DFT results

## Rb2ZrClI3Br2 (Cm)
HSE06 results
theoretical minimum vertical band gap: 2.992 eV

## Hf0.6Ta0.4O1.6N0.4 gate dielectric on GaN
dielectric-dependent PBE0 results
remark: a learned potential made the glass
theoretical Eg of the dielectric: 4.42 eV

## SrCaCu4O4 (I-4m2)
LDA results
theoretical electronic band gap: 1.61 eV

## SrLa4In5 (P4/mmm)
r2SCAN results
bulk modulus: 46 GPa